First-principles data

C6N2Se2S2Cl2 in P21/c was studied in r²SCAN+rVV10, where its magnitude of e²qQ/h at the Cl site equals 70.2 MHz and its highest-frequency Cl NQR line equals 35.2 MHz.
La2TiIr3P4 in P-4m2 was studied in DFT (r2SCAN), where its magnitude of e²qQ/h at the Ti site equals 10.9 MHz and its highest-frequency Ti NQR line equals 2.33 MHz.
Within DFT (r2SCAN), shimazakiite-4O (Ca2B2O5) (at 600 K) is found to have a frequency ω at which the normalized cumulative κ_L reaches 50% of 73 cm-1 and a frequency ω at which the normalized cumulative κ_L reaches 90% of 206 cm-1.
Free carriers (electrons) in ordered ZnTe0.8S0.2 in Imm2 was studied in r²SCAN with spin–orbit coupling, where its maximum S²σ/τ at 300 K for abs(S) ≥ 100 μV/K equals 1.5 ×10¹⁰ W/(m K² s) and its maximum S²σ/τ at 600 K for abs(S) ≥ 100 μV/K equals 4.0 ×10¹⁰ W/(m K² s).
Within DFT (r2SCAN), RhCo3Fe4 in P4/mmm is found to have a total magnetic moment per atom of 2.36 μB per atom.
Within hybrid DFT (HSE06), TaFr2SCl5 in I4mm is found to have a calculated width of the largest electronic gap close to E_F of 3.475 eV and a calculated highest occupied to lowest unoccupied eigenvalue gap of 3.475 eV.
Ti3O3N2 in Cmcm was studied in evGW0 from r²SCAN, where its evGW0 direct band gap equals 3.18 eV.
Within r²SCAN+U, SnMnCu2O4 in C2/m is found to have a volumetric mass density of 5.78 g/cm3.
Within r²SCAN+rVV10, C13H13Cl2CuN3OS in P-1 is found to have a hole effective mass at 3° from [110] of 8.2 m_e and a hole effective mass at 5° from the normal to the ab plane of 40 m_e.
MnC2O4·2H2O(001) surface in C2/c (top layer 2 O, then CH2, from the bulk band edges) was studied in hybrid DFT (HSE06), where its surface ionization potential equals 7.70 eV.
Within r²SCAN+SOC, Ga2Ba3Ge2(010) surface in Immm (12.4 Å film) is found to have an electronic density of states near the Fermi level (within about 0.2 eV) of 0.526 states/eV per atom.
Tl2FeCl3F in Immm was studied in r²SCAN+U+rVV10, where its m_e* equals 0.41 m_e.